Simulation summary

Within an independent-particle absorption spectrum (r2SCAN, shifted to HSE06's gap), Ba3Sc2F12 (P4/mbm) (gap: HSE06, wavelength: 589, thickness: 500) is found to have a computed offset of the absorption edge above E_g of 0.15 eV, a RI at 589 nm of 1.56 and a birefringence at 589 nm of 0.008.
DyHS (P4/nmm) was studied in an independent-particle absorption spectrum (r2SCAN+rVV10, shifted to HSE06's gap) (remark: 4f levels left out), where its computed offset of the absorption edge above E_g equals 1.25 eV, its birefringence at 589 nm equals 0.096 and its RI at 589 nm equals 2.89.